Simulation summary

AuPd<sub>4</sub>Mg (Cmmm)
functional: r²SCAN
interband ε<sub>2</sub> at 3 eV: 9.9
interband ε<sub>2</sub> at 5 eV: 5.0

MgInF<sub>3</sub> (Pm-3m)
functional: vdW-DF-cx
m<sub>h</sub>* (harmonic average over directions): 1.394 m_e
Voigt–Reuss–Hill shear modulus: 39.98 GPa
Hill Young's modulus E<sub>H</sub>: 102.2 GPa
elastic stiffness coefficient c<sub>11</sub>: 129.3 GPa
elastic stiffness coefficient c<sub>12</sub>: 50.63 GPa

TmCaRbBr<sub>6</sub> (P-31c)
functional: r²SCAN+rVV10 shifted to the HSE06 gap
n<sub>∞</sub>: 1.72
high-frequency dielectric constant ε<sub>∞</sub>: 2.95
n at 589 nm: 1.75
birefringence in the long-wavelength limit: 0.008
double refraction for 589 nm light: 0.009
Abbe number V<sub>d</sub>: 34

glassy In–Si–O (36.7 at.% In, 2.8 at.% Si and 60.6 at.% O)
functional: r²SCAN+rVV10
remark: a learned potential made the glass
density d: 6.58 g cm⁻³

Y<sub>2</sub>Br<sub>3</sub> (C2/m)
functional: r²SCAN+rVV10
average electron effective mass: 1.80 m_e

Pd<sub>6</sub>La<sub>2</sub>Si (Immm)
functional: r²SCAN
number of electrons in occupied 3p states per Si atom: 3.0
DOS-weighted average of E − E<sub>F</sub> over occupied Si 3p states: -3.75 eV

Cs2PrSmSe4 (P2/m)
functional: r²SCAN+rVV10
electron effective mass along the b axis: 0.45 m_e
m<sub>e</sub>* (3° from [100]): 0.46 m_e
electron effective mass in a direction tilted 3 degrees from the perpendicular to the ab plane: 0.62 m_e

Th<sub>5</sub>PSe<sub>4</sub> (I4/mmm)
functional: r²SCAN
ρ<sub>calc</sub>: 9.61 g cm⁻³
energy relative to the most stable decomposition products: 19 meV atom⁻¹
cohesive energy: 6.06 eV atom⁻¹
DOS at E<sub>F</sub>: 0.65 per eV per atom

Al<sub>2</sub>ZnAgSr (Imm2)
functional: r²SCAN
V/N: 21.5 Å³/atom

CH6F6N3P (R-3m)
functional: r²SCAN+rVV10
number of electrons in occupied 2p states per N atom: 4.2
mean energy of the filled nitrogen 2p states measured from the valence band edge: -4.80 eV
number of electrons in occupied 2p states per F atom: 5.6
mean energy of the filled fluorine 2p states measured from the valence band edge: -4.52 eV

PtIrLaP<sub>2</sub> (P4/nmm)
functional: r²SCAN
bulk elastic modulus: 168 GPa

Y4CuGe8 (Pmm2)
functional: r²SCAN
unscreened Drude plasma energy: 4.31 eV
lowest principal unscreened plasma frequency: 1.57 eV
lowest volume plasmon energy E<sub>p</sub>: 15.50 eV
Q<sub>LSP</sub> (−ε′/ε″) at 633 nm: 0.08
percentage of solar radiation absorbed by an opaque slab: 42 %
T<sub>lum</sub> (film thickness 10 nm): 26 %

W<sub>2</sub>Li<sub>2</sub>O<sub>7</sub> (P-1), at T = 300 K
functional: r²SCAN
median phonon mean free path for heat conduction: 53 nm
median velocity of the phonons responsible for heat conduction: 2.3 km s⁻¹
median relaxation time of heat-carrying phonons: 21 ps

Sn<sub>2</sub>CdMgCs<sub>4</sub> (C2/m), ordered, space group C2/m, 33% unlike pairs
functional: PBEsol+D3(BJ)
computed energy gap: 0.31 eV

Ba4SrGa5Sn (P-6m2)
functional: r²SCAN
mean Bader charge on barium atoms: 1.09 e
mean Bader charge on strontium atoms: 1.30 e
mean Bader charge on gallium atoms: -0.68 e
mean Bader charge on tin atoms: -2.28 e

GaLa<sub>5</sub>Te<sub>8</sub> (I-4), electrons
functional: r²SCAN with spin–orbit coupling
remark: The undoped crystal's own electrons and holes change the coefficient by 10 μV/K or more up to 10¹⁸ per cm³ at 900 K, and the second set's often at heavier doping and lower temperature too. Those values hang on the gap, and on giving electrons and holes the same relaxation time. r2SCAN usually makes a gap too narrow. HSE06 gives these bands a gap of 1.38 eV
(PF/τ)_max (300 K): 7.7 ×10¹⁰ W/(m K² s)
(PF/τ)_max (600 K): 21 ×10¹⁰ W/(m K² s)
(PF/τ)_max (900 K): 31 ×10¹⁰ W/(m K² s)